First-principles data

Sc₂RhPt [No. 123] by DFT (r2SCAN) -> V_zz at the Sc nucleus -0.31 ×10²¹ V/m², asymmetry parameter of the electric field gradient at Sc 0.93, Sc quadrupolar coupling magnitude 1.65 MHz, highest-frequency Sc NQR line 0.320 MHz, V_zz at the Rh nucleus -1.42 ×10²¹ V/m², asymmetry parameter of the electric field gradient at Rh 0.00
SrAu3Bi3 [P63/m] by r2SCAN+rVV10 -> elastic constant C11 66.5 GPa, elastic constant C12 40.2 GPa, elastic constant C13 51.3 GPa, elastic constant C33 102 GPa, elastic constant C44 22.2 GPa
K2MoF5 [P4/mmm] by hybrid DFT (HSE06) (remark: not the ground state; doubtful: two programs disagree under PBEsol) -> lowest q = 0 optical phonon frequency ν_opt (minus sign if imaginary) -65.71 cm^-1
Cd₂Ta₂O₇ [No. 227], Ga interstitial defect by a hydrogen-like model (on r2SCAN's band mass) (remark: a hydrogen-like estimate) -> donor ionization energy ΔE_D from the conduction band edge 0.00 eV
TaPd [P4/nmm], dilute Ni solute by DFT (r2SCAN) (remark: it replaces Pd; with a chemical potential of -0.69 eV for the replaced atom) -> enthalpy of solution from the pure element -0.29 eV
La2RuPd3As4 [P-4m2] by DFT (r2SCAN) -> volume 19 Å^3/atom
SrMg₂GeSi [No. 107] by DFT (r2SCAN) -> reflectance at 450 nm 46 %, reflectance at 550 nm 51 %, reflectance at 633 nm 49 %, reflectance at 650 nm 48 %
Sr2Pb2HoCu3O8 [P4/mmm] by r2SCAN and PBEsol+U (remark: has imaginary modes) -> high-frequency dielectric constant 7.25, refractive index n 2.69, linear birefringence 0.278, sub-bandgap reflectance 0.210, clamped-ion polarisability 36.6 Å³ per formula unit, highest polar LO phonon frequency 675 cm^-1
BaTl₂MoWO₈ [No. 160] by DFT (r2SCAN) -> volume 18 Å^3/atom
monoclinic BaIrO₃ [No. 12] by DFT (LDA) -> reflectivity at 58.4 nm (TDDFT) 18.6 %, reflectivity at 30.4 nm (TDDFT) 1.72 %, attenuation length at a wavelength of 58.4 nm from time-dependent DFT 4.5 nm, attenuation length at a wavelength of 30.4 nm from time-dependent DFT 17.2 nm
HoOCl [No. 129] by DFT (r2SCAN) -> modulus of hydrostatic compression 69.0 GPa
AgZn₃InS₅ [No. 1], H interstitial defect, optimal growth conditions for forming the defect by r2SCAN with HSE06 band edges -> formation energy ΔE_f with the Fermi level at the center of the bandgap 1.20 eV
TiCu₃Al₂ [No. 194] by DFT (r2SCAN) -> shear elastic modulus 67.5 GPa, Young's modulus 174 GPa, Poisson coefficient 0.29, calculated density 6.00 g/cc, modulus of hydrostatic compression 138 GPa, elastic anisotropy index Aᵁ 0.11
NaBa3Ir2O9 [P63/mmc] by r2SCAN shifted to the HSE06 gap -> zero-frequency electronic refractive index 2.64, high-frequency dielectric constant 6.97, long-wavelength birefringence 0.530, birefringence (λ = 589 nm) 0.565, direct optical absorption onset E_onset at 1 μm⁻¹ 1.15 eV
NaScSnCl₆ [No. 163] by r2SCAN+rVV10 -> energy above hull (E_hull) 29 meV per atom, cohesive energy (E_coh) 3.83 eV atom⁻¹, calculated density 2.84 g/cc, heat of formation with spin-orbit effects included -1.969 eV atom⁻¹
Mg3Pt [P63/mmc], (10-11) surface, ending in Mg over 2 Mg by DFT (r2SCAN) -> average surface stress (f_xx + f_yy)/2 (positive in tension) 1.2 N/m
LiGa(SeO3)2 [I-42d] by DFT (r2SCAN) -> conduction-band effective mass parallel to the ab plane 3.6 m₀, effective mass of electrons along the crystallographic c axis 3.4 m₀
P4/nmm Ba2OTe(001) on P-3m1 La2O3(0001) by r2SCAN+rVV10 -> W_sep 0.49 J/m^2, shortest distance across the interface 2.66 Å, interfacial dipole shift -0.58 eV
ScHfN [No. 156] by DFT (r2SCAN) -> shear elastic modulus 72.8 GPa, Young's modulus 186 GPa, Poisson coefficient 0.28, calculated density 8.36 g/cc, modulus of hydrostatic compression 138 GPa, elastic anisotropy index Aᵁ 2.5
VRhSn [F-43m] by DFT (r2SCAN) (remark: signs depend on the cell's orientation) -> r41 Pockels coefficient -2.31 pm/V
(10-10) Sr₂Mg₆Zn₃ surface [No. 189], d_slab = 14.7 Å by hybrid DFT (HSE06) -> calculated band-gap energy 0.0 eV
Hf₂RhIrAs₂ [No. 6] by r2SCAN shifted to the HSE06 gap -> zero-frequency electronic refractive index 4.02, high-frequency dielectric constant 16.2, refractive index at 589 nm 4.24, long-wavelength birefringence 0.009, birefringence (λ = 589 nm) 0.017, direct optical absorption onset E_onset at 1 μm⁻¹ 0.61 eV
CoNi2Pd [R3m] by DFT (r2SCAN) -> Pd quadrupolar coupling magnitude 19.8 MHz, highest-frequency Pd NQR line 5.94 MHz
WO₂ [No. 14] by r2SCAN+U -> calculated density 9.97 g/cc, energy above the convex hull of competing phases 153 meV per atom [experiment: density 10.8 g/cm³]
NbRhSb [No. 216] by DFT (r2SCAN) -> Sb 5p electron count per atom (filled states) 3.5, centroid of the occupied Sb 5p PDOS (E_F = 0) -4.68 eV
ScCoSn₃ [No. 65] by DFT (r2SCAN) -> average Bader charge of Sc 1.54 e, average Bader charge of Co -0.75 e, average Bader charge of Sn -0.26 e
Rb2LiI3Br6 [C2/m] by hybrid DFT (HSE06) -> calculated band-gap energy 2.9 eV
Sc₂RhGa₂ [No. 127] by DFT (r2SCAN) -> average interband contribution to Im(ε) in the 800–2500 nm range 32
Sr₂CdIn₃ [No. 8] by r2SCAN+rVV10 (remark: 39% if the elements aren't told apart) -> area fraction of the dominant facet family in the Wulff shape 21 %
BaZrGe₂O₇ [No. 5], at a temperature of 300 K by DFT (r2SCAN) -> frequency below which phonons contribute 50% of κ_L 64 cm^-1, frequency below which phonons contribute 90% of κ_L 228 cm^-1
MnCuAs [No. 62], F interstitial defect by DFT (r2SCAN) (remark: may include the filling of a band, with a doubt in its output) -> binding energy of a single interstitial F atom 1.85 eV
La₂Ag₃ZnGa₄ [No. 115] by DFT (r2SCAN) -> bulk elastic modulus 82 GPa